According to r2SCAN+rVV10, SrCu₂Si₂ (I4/mmm, no. 139) has a unit cell volume (Z = 2) of 170.7 Å³.
According to DFT (r2SCAN), YCu (Pm3̄m, no. 221) has a unit cell volume of 41.49 Å³ and a number of formula units Z of 1.
According to DFT (r2SCAN), Ni₂Zn₃Sn₂ (P6₃/mmc, no. 194) has a unit cell volume (14 atoms) of 223.9 Å³ and a volume per atom of 15.99 Å³.
At the hybrid DFT (HSE06) level, strontium pyrotantalate (Cmcm, no. 63) shows a unit cell volume (44 atoms) of 616.4 Å³.
At the r2SCAN+U level, Mg2CoO4 (Fd-3m) shows a unit cell volume (56 atoms) of 574.6 Å³ and a volume per atom of 10.26 Å³.
At the DFT-PBEsol level, ordered Al₀.₅Ga₀.₅P₀.₅As₀.₅ (Pm, no. 6) shows a unit cell volume of 171.9 Å³, a number of atoms in the cell of 8 and a volume per atom of 21.48 Å³.
At the PBE+U level, GdZrBi₄ (Pnnm, no. 58) shows a unit cell volume (Z = 4) of 716.2 Å³.
According to DFT-PBEsol, Li3AgCl4 (R-3m) has a unit cell volume (hexagonal axes) of 418.1 Å³ and a number of formula units Z of 3.
According to DFT-PBEsol, Ta₃Ga₂B₂ (Immm, no. 71) has a unit cell volume of 181.5 Å³ and a number of formula units Z of 2.
According to DFT-PBEsol, CaZrCu₂ (P4/mmm, no. 123) has a unit cell volume of 76.09 Å³ and a number of formula units Z of 1.
According to DFT-PBEsol, Sc2SnSe (R-3m) has a unit cell volume (hexagonal axes) of 260.0 Å³ and a number of formula units Z of 3.
According to DFT (r2SCAN), La₂Ir₃AgSb₄ (P4̄m2, no. 115) has a unit cell volume of 225.5 Å³ and a number of atoms in the cell of 10.